[r²SCAN+rVV10] LiLaSe2 (space group R-3m): formation energy relative to the convex hull = 42 meV atom⁻¹, E_coh per atom = 4.78 eV per atom, calculated density = 4.91 g/cm³
[DFT (r2SCAN)] Cu2C5NH4SBr (space group Pc): formation energy relative to the convex hull = 233 meV atom⁻¹, E_coh per atom = 4.65 eV per atom, calculated density = 2.90 g/cm³
[DFT (r2SCAN)] Cu2(OH)3Cl (space group Pnma): formation energy relative to the convex hull = 0.0 meV atom⁻¹, E_coh per atom = 3.65 eV per atom, calculated density = 3.77 g/cm³ [expt.: density = 3.8 g/cm³ (atacamite)]
[r²SCAN+rVV10] Na2SrI2Br2 (space group C2/m): formation energy relative to the convex hull = 75 meV atom⁻¹, E_coh per atom = 3.25 eV per atom, calculated density = 3.74 g/cm³, heat of formation with spin-orbit effects included = -1.799 eV per atom
[r²SCAN+rVV10] Cs2ZnBr4 (space group Pnma): formation energy relative to the convex hull = 0.0 meV atom⁻¹, E_coh per atom = 2.99 eV per atom, calculated density = 4.20 g/cm³
[DFT (r2SCAN)] Sr2ScRuO6 (space group C2/m): formation energy relative to the convex hull = 0.0 meV atom⁻¹, E_coh per atom = 5.87 eV per atom, calculated density = 5.48 g/cm³
[DFT (r2SCAN)] EuTiSiO5 (space group C2/c): formation energy relative to the convex hull = 0.0 meV atom⁻¹, E_coh per atom = 6.53 eV per atom, calculated density = 5.31 g/cm³
[r²SCAN+rVV10] Ba3OS2 (space group C2/c): formation energy relative to the convex hull = 107 meV atom⁻¹, E_coh per atom = 5.08 eV per atom, calculated density = 4.51 g/cm³
[DFT (r2SCAN)] Rb2K3TlF6 (space group C2/m): formation energy relative to the convex hull = 12 meV atom⁻¹, E_coh per atom = 3.67 eV per atom, calculated density = 4.11 g/cm³, heat of formation with spin-orbit effects included = -2.708 eV per atom
[DFT (r2SCAN)] PbBi3O7 (space group C2221): formation energy relative to the convex hull = 61 meV atom⁻¹, E_coh per atom = 3.79 eV per atom, calculated density = 9.34 g/cm³, heat of formation with spin-orbit effects included = -0.946 eV per atom
[r²SCAN+rVV10] Ba2ZnSb2 (space group Ibam): formation energy relative to the convex hull = 0.0 meV atom⁻¹, E_coh per atom = 3.42 eV per atom, calculated density = 5.46 g/cm³, heat of formation with spin-orbit effects included = -1.076 eV per atom
[r²SCAN+U] FeTiV4O12 (space group C2): formation energy relative to the convex hull = 62 meV atom⁻¹, calculated density = 3.38 g/cm³
[r²SCAN+rVV10] C14H22O2 (space group P21): formation energy relative to the convex hull = 96 meV atom⁻¹, E_coh per atom = 4.57 eV per atom, calculated density = 1.30 g/cm³
[DFT (r2SCAN)] Ti2Mn2CoRhSi2 (space group P-4m2): formation energy relative to the convex hull = 83 meV atom⁻¹, E_coh per atom = 5.04 eV per atom, calculated density = 7.32 g/cm³
[r²SCAN+U] Ba3Cr2O8 (space group C2): formation energy relative to the convex hull = 0.0 meV atom⁻¹, calculated density = 5.24 g/cm³ [expt.: Ba3Cr2O8 (hexagonal, R-3m): density = 5.25 g/cm³ (298 K)]
[r²SCAN+rVV10] CsRbSe5 (space group Cm): formation energy relative to the convex hull = 13 meV atom⁻¹, E_coh per atom = 2.88 eV per atom, calculated density = 4.55 g/cm³
[r²SCAN+U] K2PbPuCl8 (space group P2/m): formation energy relative to the convex hull = 65 meV atom⁻¹, calculated density = 3.30 g/cm³
[DFT (r2SCAN)] double perovskite Sr2TmRuO6 (remark: 4f levels left out): formation energy relative to the convex hull = 0.0 meV atom⁻¹, calculated density = 6.71 g/cm³, total moment (4f moments not included) = 0.00 μB per formula unit
[r²SCAN+rVV10] TlGeBr2Cl (space group Cm): formation energy relative to the convex hull = 46 meV atom⁻¹, E_coh per atom = 2.96 eV per atom, calculated density = 4.86 g/cm³, heat of formation with spin-orbit effects included = -0.781 eV per atom
[r²SCAN+rVV10] K2CdI2F2 (space group I4/mmm): formation energy relative to the convex hull = 4 meV atom⁻¹, E_coh per atom = 3.17 eV per atom, calculated density = 4.39 g/cm³, heat of formation with spin-orbit effects included = -2.039 eV per atom
[r²SCAN+rVV10] Fr2RbAsI6 (space group Fm-3m): formation energy relative to the convex hull = 80 meV atom⁻¹, calculated density = 4.73 g/cm³, heat of formation with spin-orbit effects included = -1.072 eV per atom
[r²SCAN+rVV10] SbH4PO4F6 (space group C2/c): formation energy relative to the convex hull = 0.0 meV atom⁻¹, E_coh per atom = 4.03 eV per atom, calculated density = 3.15 g/cm³, heat of formation with spin-orbit effects included = -2.004 eV per atom
[DFT (r2SCAN)] Cd4Be3Si3O12Te (space group P-43n): formation energy relative to the convex hull = 0.0 meV atom⁻¹, E_coh per atom = 5.27 eV per atom, calculated density = 4.61 g/cm³, heat of formation with spin-orbit effects included = -2.395 eV per atom
[DFT (r2SCAN)] BaPt2S4 (space group P21/m): formation energy relative to the convex hull = 0.0 meV atom⁻¹, E_coh per atom = 4.65 eV per atom, calculated density = 6.87 g/cm³, heat of formation with spin-orbit effects included = -1.026 eV per atom